## IrO₂ (space group P4₂/mnm)
PBE results
unit cell volume (Z = 2): 65.22 Å³

## Al₄PAs₂Sb (space group P4̄2m)
PET-OMAD-S (machine-learned potential) results
volume of the unit cell: 189.5 Å³
number of atoms in the cell: 8

## Mg₇NiO₈ (space group R3̄m)
r2SCAN+U results
volume of the unit cell (hexagonal axes, Z = 3): 445.0 Å³

## V₃Se (space group Pm3̄n)
MS-PBEl results
unit cell volume (Z = 2): 104.1 Å³

## MgCd₂Zn₃Se₆ (space group P3m1)
MACE-MPA-0 (machine-learned potential) results
unit cell volume (12 atoms): 316.5 Å³
volume per atom: 26.37 Å³

## Tl₂Sn₂S₃ (space group C2/c)
r2SCAN+rVV10 results
unit cell volume: 763.3 Å³
number of atoms in the cell: 28
volume per atom: 27.26 Å³

## Cd₃As₂ (space group I4₁/acd)
PET-OMat (a learned potential that was trained on PBE), at its own relaxed structure and not DFT's results
unit cell volume (Z = 32): 4354 Å³
volume per atom: 27.21 Å³

## ZnNiP (space group P4/nmm)
LDA results
unit cell volume: 75.00 Å³
number of formula units Z: 2

## K₈Nb₈V₆O₃₉ (space group P3̄m1)
r2SCAN+rVV10 results
cell volume: 894.3 Å³
number of atoms in the cell: 61
volume per atom: 14.66 Å³

## Ta2Nb3VC3 (space group P3m1)
r2SCAN+D3(BJ) results
unit cell volume: 120.0 Å³
number of formula units Z: 1

## Hg₂TaOF₅ (space group P1)
r2SCAN+rVV10 results
unit cell volume: 149.0 Å³
number of atoms in the cell: 9

## HgAu₂SiSe₃S (space group Cm)
r2SCAN+rVV10 results
unit cell volume: 386.1 Å³
number of formula units Z: 2
volume per atom: 24.13 Å³